First-principles data

Within DFT-PBEsol, Pt3ZrO [Pm-3m] (remark: without LO-TO splitting) is found to have a highest optical phonon frequency at Γ of 435 1/cm. monoclinic Sr2Cu(AsO4)2 [C2/m, no. 12] (temperature: 300 K) was studied in DFT-r2SCAN, where its phonon thermal conductivity along the a axis equals 1.8 W/(m K), its lattice contribution to the b-axis thermal conductivity equals 2.0 W/(m K) and its lattice thermal conductivity along [001] equals 1.5 W/(m K). rhombohedral lithium silver plutonium sulfide (Li4AgPu3S8) [R-3m, no. 166] was studied in DFT-r2SCAN, where its density of states at the Fermi energy including spin-orbit interaction equals 0.71 per eV per atom. monoclinic zirconium titanium nickel arsenide (ZrTi2Ni4As4) [Pm, no. 6] was studied in DFT-r2SCAN, where its calculated VBM–CBM gap equals 0.0 eV. Within r2SCAN + spin-orbit coupling, triclinic C12H22Br2MgN10O6 [P-1, no. 2] is found to have a valence-band spin splitting Δ_v of 0.00 meV, a spin-splitting parameter α of the valence band of 0.00 eV Å, a CB spin splitting of 0.00 meV and a SOC-induced spin-splitting parameter α (conduction band) of 0.00 eV Å. Within r2SCAN+rVV10, the HfN(100)/1L ZrSe2 junction is found to have an unrelaxed interfacial cleavage energy of 1.886 J/m², an interlayer distance of 2.725 angstrom, a contact work function of 2.293 eV and a change in vacuum level upon adsorption of the 2D material of 2.659 eV. orthorhombic barium actinium manganese oxide (Ba2Ac2Mn4O11) [Cmmm, no. 65] was studied in DFT-HSE06, where its calculated E_g^dir equals 2.36 eV and its calculated band gap with SOC equals 1.50 eV. Experiment gives unstrained CdSnO3 (ilmenite, R-3) a band gap of 3.07 eV. Within WC, rhombohedral CdSnO3 (cadmium metastannate) [R-3, no. 148] (fixed MgSnO3 cell) is found to have a calculated direct gap E_g,dir of 1.781 eV. Within r2SCAN with HSE06 band edges, V3Si on Si(111), with segregated S (remark: this method failed its lab check) is found to have a Schottky barrier to the conduction band of 0.63 eV and a Schottky barrier to the valence band of 0.49 eV. SrNbF6 [Fm-3m] was studied in rSCAN (remark: doubtful: the average over energy may be far from the value at the Fermi level itself, and can even change the other way), where its near-Fermi-level density of states (DOS, window half-width ≈ 0.2 eV) equals 1.823 states/eV per atom. trigonal barium zirconium titanium oxide (Ba3ZrTi2O9) [P-3m1, no. 164] was studied in DFT-r2SCAN, where its ΔE_hull equals 6 meV per atom, its cohesive energy per atom equals 6.58 eV per atom and its volumetric mass density equals 6.14 g cm⁻³. triclinic strontium vanadium oxide (SrV4O10) [P-1, no. 2] was studied in r2SCAN+U and HSE06, where its largest ω_LO among the polar modes equals 1036 1/cm. Within DFT-r2SCAN, a neutral Se vacancy in Tl2SiSe3 [P-1] is found to have a total magnetic moment change ΔM upon vacancy formation of 0.00 Bohr magnetons. Within r2SCAN+rVV10 with HSE06 band edges, the hexagonal CdS(11-20)/Te3SeO8(001) interface is found to have a valence band offset ΔE_v (positive if lower in Te3SeO8) of 0.932 eV and a conduction band offset ΔE_c (positive if lower in Te3SeO8) of -0.793 eV. α-nickel monosulfide [P63/mmc, no. 194] was studied in DFT-r2SCAN, where its in-plane (ab) hole effective mass equals 1.2 m_0 and its m_h* (∥ c) equals 0.54 m_0. Within r2SCAN+U, the (100) surface of La2NiO4 [P42/ncm] (ending in half a plane of O over O) is found to have a tensile surface stress τ averaged over in-plane directions of 0.2 N/m.